Computed values

r2SCAN+rVV10 run on orthorhombic KCrS3 [Immm, orthorhombic] finished: electron effective mass for density of states calculations = 7.2 m₀, NC (300 K) = 4.9e+20 cm⁻³, ΔE to next CB = 0.18 eV, effective mass of holes = 4.4 m₀, mdh* = 9.4 m₀, VB effective density of states at 300 K = 7.2e+20 cm⁻³
DFT (r2SCAN) run on MgSn2O5 [Cmcm] finished: electron effective mass for density of states calculations = 0.30 m₀, NC (300 K) = 4.1e+18 cm⁻³, ΔE to next CB = 1.95 eV, effective mass of holes = 1.9 m₀, mdh* = 5.6 m₀, VB effective density of states at 300 K = 3.3e+20 cm⁻³
DFT (r2SCAN) run on hardystonite (Ca2ZnSi2O7) finished: electron effective mass for density of states calculations = 0.48 m₀, NC (300 K) = 8.4e+18 cm⁻³, ΔE to next CB = 1.59 eV, effective mass of holes = 3.7 m₀, mdh* = 4.0 m₀, VB effective density of states at 300 K = 2e+20 cm⁻³
r2SCAN+rVV10 run on trigonal La6Al2SiSe14 [P3, trigonal] finished: electron effective mass for density of states calculations = 1.3 m₀, NC (300 K) = 3.6e+19 cm⁻³, ΔE to next CB = 0.33 eV, effective mass of holes = 0.75 m₀, mdh* = 0.87 m₀, VB effective density of states at 300 K = 2e+19 cm⁻³
DFT (r2SCAN) run on rhombohedral CsNa2GaF6 [R3, rhombohedral] finished: electron effective mass for density of states calculations = 0.55 m₀, NC (300 K) = 1e+19 cm⁻³, ΔE to next CB = 3.01 eV, effective mass of holes = 14 m₀, mdh* = 16 m₀, VB effective density of states at 300 K = 1.6e+21 cm⁻³
DFT (r2SCAN) run on triclinic SrCuZn(PO4)2 [P-1, triclinic] finished: electron effective mass for density of states calculations = 18 m₀, NC (300 K) = 1.9e+21 cm⁻³, splitting between the lowest CB and the next like-spin CB = 2.49 eV, effective mass of holes = 8.3 m₀, mdh* = 11 m₀, VB effective density of states at 300 K = 8.6e+20 cm⁻³
DFT (r2SCAN) run on monoclinic IrSbP [P21/c, monoclinic] finished: electron effective mass for density of states calculations = 2.4 m₀, NC (300 K) = 9.4e+19 cm⁻³, ΔE to next CB = 0.00 eV, effective mass of holes = 0.40 m₀, mdh* = 1.7 m₀, VB effective density of states at 300 K = 5.4e+19 cm⁻³
DFT (r2SCAN) run on GdScO3 [R-3] finished: electron effective mass for density of states calculations = 11 m₀, NC (300 K) = 9.2e+20 cm⁻³, splitting between the lowest CB and the next like-spin CB = 0.03 eV, effective mass of holes = 3.1 m₀, mdh* = 9.9 m₀, VB effective density of states at 300 K = 7.8e+20 cm⁻³
DFT (r2SCAN) run on monoclinic Ba2ZnB2S6 [C2/m, monoclinic] finished: electron effective mass for density of states calculations = 1.5 m₀, NC (300 K) = 4.4e+19 cm⁻³, ΔE to next CB = 1.01 eV, effective mass of holes = 0.83 m₀, mdh* = 2.1 m₀, VB effective density of states at 300 K = 7.9e+19 cm⁻³
r2SCAN+rVV10 run on triclinic C28H20N6 [P-1, triclinic] finished: electron effective mass for density of states calculations = 7.9 m₀, NC (300 K) = 5.5e+20 cm⁻³, ΔE to next CB = 1.00 eV, effective mass of holes = 4.1 m₀, mdh* = 4.5 m₀, VB effective density of states at 300 K = 2.4e+20 cm⁻³
DFT (r2SCAN) run on monoclinic NaFeUN3 [P21/m, monoclinic] finished: electron effective mass for density of states calculations = 10 m₀, NC (300 K) = 8e+20 cm⁻³, splitting between the lowest CB and the next like-spin CB = 0.06 eV, effective mass of holes = 14 m₀, mdh* = 13 m₀, VB effective density of states at 300 K = 1.2e+21 cm⁻³
r2SCAN+rVV10 run on triclinic C15H9NO6 [P-1, triclinic] finished: electron effective mass for density of states calculations = 17 m₀, NC (300 K) = 1.8e+21 cm⁻³, ΔE to next CB = 0.04 eV, effective mass of holes = 5.1 m₀, mdh* = 5.0 m₀, VB effective density of states at 300 K = 2.8e+20 cm⁻³
DFT (r2SCAN) run on monoclinic ordered Sr0.2Ca0.8S [C2/m, monoclinic] finished: electron effective mass for density of states calculations = 1.1 m₀, NC (300 K) = 2.7e+19 cm⁻³, ΔE to next CB = 1.18 eV, effective mass of holes = 0.91 m₀, mdh* = 1.7 m₀, VB effective density of states at 300 K = 5.6e+19 cm⁻³
r2SCAN+rVV10 run on TlIrBr6 [C2/m] finished: electron effective mass for density of states calculations = 2.9 m₀, NC (300 K) = 1.3e+20 cm⁻³, ΔE to next CB = 1.10 eV, effective mass of holes = 1.7 m₀, mdh* = 2.2 m₀, VB effective density of states at 300 K = 8.2e+19 cm⁻³
r2SCAN+rVV10 run on tetragonal Ag2ZnSnTe4 [I-4, tetragonal] finished: electron effective mass for density of states calculations = 0.076 m₀, NC (300 K) = 5.3e+17 cm⁻³, ΔE to next CB = 1.46 eV, effective mass of holes = 0.42 m₀, mdh* = 0.52 m₀, VB effective density of states at 300 K = 9.3e+18 cm⁻³
r2SCAN+rVV10 run on orthorhombic LaAuSe2 [Pbcm, orthorhombic] finished: electron effective mass for density of states calculations = 0.84 m₀, NC (300 K) = 1.9e+19 cm⁻³, ΔE to next CB = 0.00 eV, effective mass of holes = 0.98 m₀, mdh* = 1.4 m₀, VB effective density of states at 300 K = 3.9e+19 cm⁻³